DFT results

| formula | space group | case | method | remark | result |
|---|---|---|---|---|---|
| V3Sb/O-terminated diamond(111) | - | - | r²SCAN | - | interfacial energy γ -4.44 J m-2 |
| Ni6RuZn | P4/mmm | - | r²SCAN | - | site magnetic moment (max.) 1.59 Bohr magnetons; net magnetization 0.71 T; Fermi-level spin polarization magnitude 32 %; min(E_non-FM) − EFM 58 meV per magnetic atom |
| Bi2OSe2 | Cmc2_1 | CB electrons | HSE06 + SOC | - | Seebeck coefficient α for a doping density of 1e+18/cm³ at 300 K -309 μV K⁻¹; Seebeck coefficient α for a doping density of 1e+19/cm³ at 300 K -135 μV K⁻¹; Seebeck coefficient α for a doping density of 1e+20/cm³ at 300 K -40 μV K⁻¹ |
| MgAg3Zn4 | Immm | - | r²SCAN | - | reflectance at a wavelength of 450 nm 75 %; reflectance at a wavelength of 550 nm 72 %; reflectance at a wavelength of 633 nm 77 %; reflectance at a wavelength of 650 nm 78 % |
| BaNiC2 | Amm2 | - | r²SCAN | signs depend on the cell's orientation | piezoelectric stress coefficient e15 -0.03 C/m²; piezoelectric stress coefficient e24 -0.05 C/m²; piezoelectric stress coefficient e31 0.40 C/m²; piezoelectric stress coefficient e32 0.70 C/m²; piezoelectric stress coefficient e33 -0.25 C/m² |
| Ca4GeS5 | I4 | - | r²SCAN | - | second-order elastic constant C11 124 GPa; second-order elastic constant C12 29.5 GPa; second-order elastic constant C13 19.9 GPa; second-order elastic constant C33 128 GPa; second-order elastic constant C44 26.6 GPa; second-order elastic constant C66 40.2 GPa |
| Cd2GeAs4(100) (Pnma) with a Sb(0001) (R-3m) overlayer | - | - | r2SCAN+rVV10 | - | shortest interfacial contact distance 2.66 Å; interfacial dipole -0.684 eV |
| LaBr2Cl | P21/m | - | r2SCAN+rVV10 | - | G 18 GPa; modulus of elasticity 46 GPa |
| BiB4O6(OH)3 | P-1 | hole transport | HSE06 + SOC | - | maximum S²σ/τ at 300 K 8.0 ×10¹⁰ W/(m K² s); maximum S²σ/τ at 600 K 12 ×10¹⁰ W/(m K² s); maximum S²σ/τ at 900 K 14 ×10¹⁰ W/(m K² s) |
| Ba2SrSi6O12N2 | P-3 | - | r²SCAN | - | energy above the convex hull 0.0 meV per atom; cohesive energy 6.30 eV atom⁻¹; density 4.01 g/cm^3 |
| Be4SiP4 | P6_3mc | - | r²SCAN | - | compression modulus 82 GPa |
| CuVO4 | Imma | - | r2SCAN + SOC | The undoped crystal's own electrons and holes change the coefficient by 10 μV/K or more up to 10¹⁹ per cm³ at 600 K and up to 10²⁰ at 900 K, and the second set's often at heavier doping and lower temperature too. Those values hang on the gap, and on giving electrons and holes the same relaxation time. r2SCAN usually makes a gap too narrow. HSE06 gives these bands a gap of 1.88 eV | thermopower S (undoped, c direction, 300 K) 338 μV K⁻¹; thermopower S (undoped, c direction, 600 K) 154 μV K⁻¹; thermopower S (undoped, c direction, 900 K) 198 μV K⁻¹ |
| tungsten diphosphide (WP2) | Cmc2_1 | (010) slab, terminated by P over W | r²SCAN | - | outward relaxation of surface P atoms relative to the slab center 0.04 Å |
| Ba4Ag2PbBi2Te6 | R-3m | - | r2SCAN+rVV10 | - | density 6.33 g/cm^3; energy above the convex hull of competing phases 65 meV per atom; cohesive energy 3.72 eV atom⁻¹; density of states at the Fermi level 0.04 per eV per atom |
| Sr2RhTaO6 | I4/m | CB electrons | r2SCAN + SOC | - | Seebeck coefficient α for a doping density of 1e+18/cm³ at 900 K -695 μV K⁻¹; Seebeck coefficient α for a doping density of 1e+19/cm³ at 900 K -498 μV K⁻¹; Seebeck coefficient α for a doping density of 1e+20/cm³ at 900 K -303 μV K⁻¹; Seebeck coefficient α for a doping density of 1e+21/cm³ at 900 K -134 μV K⁻¹ |
| Zr3Au2Zn4 | C2/m | - | r²SCAN | - | second-order elastic constant C46 -19.6 GPa |